First-principles data

Task: estimate the Boltzmann equation in PET-MAD, on a structure that the potential relaxed and DFT didn't result for MgGeTeO6 [P42nm] (temperature: 300).
Answer: Tr(κL)/3 at room temperature (BTE, ML interatomic potential) 23.50 W/mK, largest principal value of the lattice thermal conductivity tensor at room temperature (machine learning interatomic potential, phonon BTE) 26.31 W/mK, lattice thermal conductivity along the least conductive direction at room temperature (BTE, machine-learned potential) 22.10 W/mK, lattice thermal conductivity anisotropy ratio κ_max/κ_min at room temperature (BTE, machine-learned potential) 1.19, directionally averaged lattice thermal conductivity κL of the isotopically pure crystal at room temperature from the phonon BTE with an ML potential 24.25 W/mK and mode-averaged relative phonon linewidth ⟨Γ/ω⟩ (MLFF + BTE, 300 K) 0.84 %

Task: estimate the Boltzmann equation in PET-MAD, on a structure that the potential relaxed and DFT didn't result for Cs8TlPb6BiO12 [R3] (temperature: 300).
Answer: Tr(κL)/3 at room temperature (BTE, ML interatomic potential) 0.62 W/mK, largest principal value of the lattice thermal conductivity tensor at room temperature (machine learning interatomic potential, phonon BTE) 0.64 W/mK, lattice thermal conductivity along the least conductive direction at room temperature (BTE, machine-learned potential) 0.61 W/mK, lattice thermal conductivity anisotropy ratio κ_max/κ_min at room temperature (BTE, machine-learned potential) 1.05, directionally averaged lattice thermal conductivity κL of the isotopically pure crystal at room temperature from the phonon BTE with an ML potential 0.62 W/mK and mode-averaged relative phonon linewidth ⟨Γ/ω⟩ (MLFF + BTE, 300 K) 7.80 %

Q: What does Boltzmann equation in PET-MAD, on a structure that the potential relaxed and DFT didn't give for černýite (copper cadmium tin sulphide) (temperature: 300)?
A: The Tr(κL)/3 at room temperature (BTE, ML interatomic potential) is 5.68 W/mK, the largest principal value of the lattice thermal conductivity tensor at room temperature (machine learning interatomic potential, phonon BTE) is 5.91 W/mK, the lattice thermal conductivity along the least conductive direction at room temperature (BTE, machine-learned potential) is 5.21 W/mK, the lattice thermal conductivity anisotropy ratio κ_max/κ_min at room temperature (BTE, machine-learned potential) is 1.14, the directionally averaged lattice thermal conductivity κL of the isotopically pure crystal at room temperature from the phonon BTE with an ML potential is 5.74 W/mK and the mode-averaged relative phonon linewidth ⟨Γ/ω⟩ (MLFF + BTE, 300 K) is 2.42 %.

Q: What does Boltzmann equation in PET-OMat, on a structure that the potential relaxed and DFT didn't give for CuPtF6 [P-1] (temperature: 300) (remark: without scattering by spins)?
A: The Tr(κL)/3 at room temperature (BTE, ML interatomic potential) is 2.26 W/mK, the largest principal value of the lattice thermal conductivity tensor at room temperature (machine learning interatomic potential, phonon BTE) is 2.72 W/mK, the lattice thermal conductivity along the least conductive direction at room temperature (BTE, machine-learned potential) is 2.02 W/mK, the lattice thermal conductivity anisotropy ratio κ_max/κ_min at room temperature (BTE, machine-learned potential) is 1.35, the directionally averaged lattice thermal conductivity κL of the isotopically pure crystal at room temperature from the phonon BTE with an ML potential is 2.26 W/mK and the lattice thermal conductivity along the a axis at room temperature from the Boltzmann transport equation with a machine learning interatomic potential is 2.02 W/mK.

Q: What does Boltzmann equation in PET-MAD, on a structure that the potential relaxed and DFT didn't give for trirutile zinc antimonate (temperature: 300)?
A: The Tr(κL)/3 at room temperature (BTE, ML interatomic potential) is 17.97 W/mK, the largest principal value of the lattice thermal conductivity tensor at room temperature (machine learning interatomic potential, phonon BTE) is 18.02 W/mK, the lattice thermal conductivity along the least conductive direction at room temperature (BTE, machine-learned potential) is 17.86 W/mK, the lattice thermal conductivity anisotropy ratio κ_max/κ_min at room temperature (BTE, machine-learned potential) is 1.01, the directionally averaged lattice thermal conductivity κL of the isotopically pure crystal at room temperature from the phonon BTE with an ML potential is 18.32 W/mK and the mode-averaged relative phonon linewidth ⟨Γ/ω⟩ (MLFF + BTE, 300 K) is 1.08 %.

Task: estimate the Boltzmann equation in PET-MAD, on a structure that the potential relaxed and DFT didn't result for NaNb2Co2BiSb2 [P3m1] (temperature: 300).
Answer: Tr(κL)/3 at room temperature (BTE, ML interatomic potential) 3.12 W/mK, largest principal value of the lattice thermal conductivity tensor at room temperature (machine learning interatomic potential, phonon BTE) 4.38 W/mK, lattice thermal conductivity along the least conductive direction at room temperature (BTE, machine-learned potential) 0.61 W/mK, lattice thermal conductivity anisotropy ratio κ_max/κ_min at room temperature (BTE, machine-learned potential) 7.23, directionally averaged lattice thermal conductivity κL of the isotopically pure crystal at room temperature from the phonon BTE with an ML potential 3.13 W/mK and mode-averaged relative phonon linewidth ⟨Γ/ω⟩ (MLFF + BTE, 300 K) 1.60 %

Task: estimate the Boltzmann equation in PET-MAD, on a structure that the potential relaxed and DFT didn't result for TlBaLaSc2Se2S4 [Cc] (temperature: 300).
Answer: Tr(κL)/3 at room temperature (BTE, ML interatomic potential) 0.63 W/mK, largest principal value of the lattice thermal conductivity tensor at room temperature (machine learning interatomic potential, phonon BTE) 0.89 W/mK, lattice thermal conductivity along the least conductive direction at room temperature (BTE, machine-learned potential) 0.42 W/mK, lattice thermal conductivity anisotropy ratio κ_max/κ_min at room temperature (BTE, machine-learned potential) 2.15, directionally averaged lattice thermal conductivity κL of the isotopically pure crystal at room temperature from the phonon BTE with an ML potential 0.63 W/mK and mode-averaged relative phonon linewidth ⟨Γ/ω⟩ (MLFF + BTE, 300 K) 3.65 %